Calculated properties

r2SCAN, under hydrostatic pressure gives Co6RhPt (Fm-3m) a bulk modulus under hydrostatic pressure of 210 GPa. r2SCAN, under hydrostatic pressure predicts that BPSi2 (I-42d) has a bulk modulus under hydrostatic pressure of 126 GPa.